Calculated properties

- BiSc3Te2 (R-3m): r2SCAN+rVV10 volume of the conventional unit cell (hexagonal axes) 466.0 Å³, number of formula units Z 3
- trigonal LiCrTe2 (P-3m1): vdW-DF-cx volume of the conventional unit cell 89.86 Å³, number of atoms in the cell 4
- orthorhombic PdPtGe2 (Pmc2_1): DFT (PBE) volume of the conventional unit cell (8 atoms) 135.4 Å³, volume per atom 16.92 Å³
- tetragonal ZnPtO2 (P4_2/mmc): DFT (r2SCAN) volume of the conventional unit cell (Z = 2) 99.20 Å³
- Ag2HgGeSeS3 (Cm): hybrid DFT (HSE06) volume of the conventional unit cell (16 atoms) 386.1 Å³
- orthorhombic ordered Zr0.5Ti0.5O2 (Pmn2_1): rigid-ion Morse (force field) volume of the conventional unit cell (12 atoms) 231.5 Å³, volume per atom 19.29 Å³
- tetragonal ZrVN2 (P4/mmm): DFT (r2SCAN) (remark: doubtful) volume of the conventional unit cell 43.78 Å³, number of formula units Z 1
- beta-Au2CuAl: DFT (PBEsol) volume of the conventional unit cell 238.2 Å³, number of atoms in the cell 16
- monoclinic Sn2SiGeS8 (C2): DFT (PBEsol) volume of the conventional unit cell 588.3 Å³, number of formula units Z 2, volume per atom 24.51 Å³
- trigonal Cu7Au2 (P-31m): DFT (LDA) volume of the conventional unit cell (Z = 1) 111.6 Å³
- TlFeF4 (C2/c): r2SCAN+U volume of the conventional unit cell 361.7 Å³, number of formula units Z 4
- hexagonal HfNi6Ge3Si3 (P-6m2): DFT (PBEsol) volume of the conventional unit cell 163.6 Å³, number of atoms in the cell 13
- tetragonal TaNbCuNi (P4mm): DFT (LDA) volume of the conventional unit cell (Z = 1) 55.75 Å³, volume per atom 13.94 Å³
- tetragonal Tl2NaInF6 (I4/m): revPBE0 volume of the conventional unit cell 353.1 Å³, number of formula units Z 2
- monoclinic ZrSn3S6Se2 (C2/m): PET-OMat-S (machine-learned potential) volume of the conventional unit cell (24 atoms) 605.1 Å³, volume per atom 25.21 Å³
- KNbO2 (P63/mmc): DFT (r2SCAN) volume of the conventional unit cell 101.0 Å³, number of formula units Z 2
- tetragonal HfOS (P4/nmm): DFT (r2SCAN) volume of the conventional unit cell (6 atoms) 80.07 Å³
- monoclinic NaPaF5 (C2/c): DFT (r2SCAN) volume of the conventional unit cell (Z = 4) 493.1 Å³
- tetragonal MgAg2SiTe4 (I-4): r2SCAN+rVV10 volume of the conventional unit cell (Z = 2) 491.9 Å³, volume per atom 30.74 Å³
- tetragonal ordered In0.4Al0.6Sb (I-4m2): DFT (PBEsol) volume of the conventional unit cell 624.2 Å³, number of atoms in the cell 20, volume per atom 31.21 Å³
- monoclinic NaTl2BiF6 (P2_1/c): DFT (r2SCAN) volume of the conventional unit cell 357.6 Å³, number of formula units Z 2
- rhombohedral Li2Rh (R32): DFT (r2SCAN) volume of the conventional unit cell (hexagonal axes) 235.3 Å³, number of formula units Z 6
- tetragonal LaCu2Ge2 (I4/mmm): hybrid DFT (HSE06) volume of the conventional unit cell (10 atoms) 182.4 Å³
- BaMg2Au2 (I4/mmm): DFT (PBEsol) volume of the conventional unit cell 244.7 Å³, number of formula units Z 2, volume per atom 24.47 Å³